Computed values

WMoTe₄ (tungsten molybdenum telluride) (space group Pmma, orthorhombic)
functional: r2SCAN+rVV10
unit cell volume: 308.4 Å³
number of formula units Z: 2

SnSSe (space group P63mc)
functional: PBE+D3(BJ)
volume of the unit cell (Z = 2): 137.3 Å³
volume per atom: 22.88 Å³

chalcopyrite MgSiP₂
functional: PBEsol
volume of the unit cell (Z = 4): 331.4 Å³
volume per atom: 20.71 Å³

ScGaB (scandium gallium boride) (space group P-3m1, trigonal)
functional: r2SCAN
cell volume V: 87.96 Å³
number of atoms in the cell: 6

intermetallic FePt₂Ag (space group P4/mmm, tetragonal)
functional: r2SCAN
volume of the conventional unit cell (Z = 1): 60.24 Å³
volume per atom: 15.06 Å³

InB₂N₃ (space group P6₃/mcm, hexagonal)
functional: rev-vdW-DF2
conventional cell volume: 146.2 Å³
number of atoms in the cell: 12

Y₂BiO₂ (yttrium bismuth oxide) (space group I4/mmm, tetragonal)
functional: PBEsol
unit cell volume: 196.5 Å³
number of formula units Z: 2

intermetallic CoIrAgCu (space group Pmm2, orthorhombic)
functional: PBEsol
cell volume V: 53.26 Å³
number of atoms in the cell: 4
volume per atom: 13.31 Å³

SnSi₁₁ (tin silicide) (space group C222, orthorhombic)
functional: GFN1-xTB (tight binding)
volume of the unit cell (24 atoms): 412.3 Å³
volume per atom: 17.18 Å³

Sc₂Ni₃B₆ (scandium nickel boride) (space group Cmmm, orthorhombic)
functional: PBE
unit cell volume: 213.8 Å³
number of formula units Z: 2

Y₂Ga₃N₅ (yttrium gallium nitride) (space group I4/mmm, tetragonal)
functional: PBE
cell volume (Z = 2): 245.6 Å³
volume per atom: 12.28 Å³

La6N4TeS (space group C2/m)
functional: LDA
unit cell volume: 504.2 Å³
number of formula units Z: 2
volume per atom: 21.01 Å³

Fe₅As₂Te₂ (space group P4₂/m, tetragonal)
functional: r2SCAN
conventional cell volume (Z = 2): 321.3 Å³

Ti8Co7Ir (space group I4/mmm)
functional: PBEsol
volume of the conventional unit cell: 416.0 Å³
number of formula units Z: 2

B1 InN
functional: CHGNet 0.3.0 (machine-learned potential)
unit cell volume: 105.6 Å³
number of atoms in the cell: 8
volume per atom: 13.20 Å³

intermetallic MoMn₄ (space group I4/m, tetragonal)
functional: r2SCAN
remark: doubtful
volume of the unit cell: 147.9 Å³
number of atoms in the cell: 10

CsAcTe₂ (cesium actinium telluride) (space group R-3m, rhombohedral)
functional: r2SCAN+rVV10
unit-cell volume (hexagonal axes, 12 atoms): 548.6 Å³

InGaN₂ (indium gallium nitride) (space group Ima2, orthorhombic)
functional: GFN1-xTB (tight binding)
unit cell volume: 476.7 Å³
number of atoms in the cell: 32
volume per atom: 14.90 Å³

SrSiAs₂ (space group I-42d, tetragonal)
functional: r2SCAN
volume of the unit cell (16 atoms): 407.8 Å³

intermetallic Cu₆Sn (space group R-3m, rhombohedral)
functional: GFN1-xTB (tight binding)
cell volume V (hexagonal axes, 21 atoms): 295.2 Å³

NaTaWO₆ (sodium tantalum tungsten oxide) (space group Cc, monoclinic)
functional: HSE06
unit cell volume: 503.6 Å³
number of atoms in the cell: 36

Ta₅Ga₂C₃ (tantalum gallium carbide) (space group R-3m, rhombohedral)
functional: PET-OMat-S (machine-learned potential)
volume of the conventional unit cell (hexagonal axes, 30 atoms): 414.7 Å³
volume per atom: 13.82 Å³

AgAu₄I₃Br₂ (space group C222₁, orthorhombic)
functional: HSEsol
unit-cell volume (40 atoms): 1281 Å³

Pb2TiSnO6 (space group I4mm)
functional: PBEsol
unit cell volume (Z = 2): 258.7 Å³